Fe3SnC (Pm-3m), Sb substituting for Sn, 1 in 8 / r2SCAN / lattice parameter a 3.793 Å / change in cell volume per atom -0.041 %